Crystal, Symmetry, Functional, Result
VNbN2, P-6m2, PET-OMat-S (machine-learned potential), unit-cell volume (Z = 1) 39.63 Å³; volume per atom 9.908 Å³
Hf2Zr2RuRh3, P1, MACE-MPA-0 (machine-learned potential), conventional cell volume (Z = 2) 287.8 Å³; volume per atom 17.99 Å³
CoNiIn2, P4/mmm, MACE-MPA-0 (machine-learned potential), unit cell volume 61.80 Å³; number of formula units Z 1
ZnBiTe, Pmn21, LDA, conventional cell volume (6 atoms) 155.5 Å³